DFT results

r²SCAN+U predicts that FeV2O6 (P21/c) has a b-axis hole mass mh,b of 18 m_e and a hole eff. mass (3° from c) of 24 m_e.

DFT (r2SCAN) predicts that cesium rubidium neptunium oxide (CsRb2NpO5) (Immm) has a hole effective mass along [001] of 2.3 m_e, a mh* along a of 3.9 m_e and a b-axis hole mass mh,b of 9.6 m_e.